* monoclinic NbVCo2Si2 (Pm): r2SCAN meta-GGA CBM effective mass 0.42 m_0